RuNi2Cu (space group P-6m2) by PET-OMat-S (machine-learned potential) → V/N 12.0 A^3/atom